[DFT-PBE] orthorhombic Pt2NiCuAl4 in Amm2: volume of the unit cell = 220.3 Å³, number of formula units Z = 2
[DFT-r2SCAN] rock-salt lithium iodide: volume of the unit cell (8 atoms) = 215.4 Å³
[HSEsol] monoclinic Tl4TiSiO10 in P21/m: volume of the unit cell = 377.6 Å³, number of atoms in the cell = 32
[TM] rhombohedral Hf2NiAl3 in R-3m: volume of the unit cell (hexagonal axes) = 285.6 Å³, number of atoms in the cell = 18
[PET-OMat-S (machine-learned potential)] rhombohedral NaLaSSe in R3m: volume of the unit cell (hexagonal axes) = 328.3 Å³, number of atoms in the cell = 12
[DFT-r2SCAN] tetragonal Ho2Pd2Cd in P4/mbm: volume of the unit cell = 214.6 Å³, number of formula units Z = 2
[DFT-r2SCAN] rhombohedral Ag2HfO3 in R3: volume of the unit cell (hexagonal axes, Z = 6) = 523.4 Å³
[DFT-r2SCAN] orthorhombic La3Ir2Cu2Zn4 in Immm: volume of the unit cell (Z = 2) = 429.9 Å³, volume per atom = 19.54 Å³
[r2SCAN+rVV10] tetragonal Eu2Y in I4/mmm: volume of the unit cell = 225.2 Å³, number of atoms in the cell = 6
[DFT-PBE] trigonal LaLu2ScO6 in P3m1: volume of the unit cell (Z = 1) = 133.3 Å³
[DFT-r2SCAN] cubic Fe2IrSi in F-43m: volume of the unit cell (Z = 4) = 194.9 Å³
[DFT-PBEsol] orthorhombic La2AlSi2 in Immm: volume of the unit cell = 226.9 Å³, number of atoms in the cell = 10, volume per atom = 22.69 Å³
[DFT-r2SCAN] tetragonal Sc6Co2NiPt3 in I4mm (remark: doubtful): volume of the unit cell (24 atoms) = 401.7 Å³, volume per atom = 16.74 Å³
[MEAM (force field)] tetragonal Fe13Co3 in P4/mmm: volume of the unit cell = 186.4 Å³, number of atoms in the cell = 16
[DFT-r2SCAN] rhombohedral NiPtF6 in R-3: volume of the unit cell (hexagonal axes, 24 atoms) = 285.3 Å³, volume per atom = 11.89 Å³
[EAM (force field)] tetragonal Pd6AuCu in P4/mmm: volume of the unit cell = 117.6 Å³, number of atoms in the cell = 8